First-principles data

Hf3TaRu2 (space group P4/mmm)
functional: PBEsol
near-Fermi-level density of states (DOS, window half-width ≈ 0.4 eV): 0.638 states/eV per atom

Rb2ThF6 (space group P-62m), Pr on Th's site
functional: DD-RSH-CAM
remark: further charges may be stable; 4f levels left out
charge-state transition level (1+/0) referenced to the VBM: 1.76 eV
charge-state transition level (1+/0) under the CBM: 10.90 eV
charge-state transition level (0/1-) referenced to the VBM: 4.10 eV
charge-state transition level (0/1-) under the CBM: 8.57 eV

Zr₂GeSeS₄ (101̄4) surface (space group P3m1, trigonal)
functional: r2SCAN
remark: may be polar
surface energy γ: 0.51 J/m2

Fe₂MnGa (space group Immm, orthorhombic)
functional: r2SCAN
intensity reflection coefficient at 450 nm: 47 %
intensity reflection coefficient at 550 nm: 51 %
intensity reflection coefficient at 633 nm: 54 %
intensity reflection coefficient at 650 nm: 55 %

Pb₂CdSSe₂ (110) surface (space group I4mm, tetragonal), 11.9-Å-thick slab
functional: r2SCAN+SOC
E_vac − E_VBM: 4.60 eV

Y₂CoAu (space group P4/mmm, tetragonal)
functional: r2SCAN + spin-orbit coupling
cobalt orbital moment m_orb for S ∥ c: 0.063 Bohr magnetons
μ_orb of Y (spins ∥ a): -0.001 Bohr magnetons
μ_orb of Co (spins ∥ a): 0.077 Bohr magnetons

Ag₂Cu₃ (space group P4/mmm, tetragonal)
functional: HSE06
theoretical bandgap: 0.00 eV

HfNb₃Cr₈ (space group P3m1, trigonal)
functional: r2SCAN
nearest-neighbour spacing d(Cr–Cr): 2.41 Å
NN Nb–Cr separation: 2.84 Å
NN Hf–Cr separation: 2.88 Å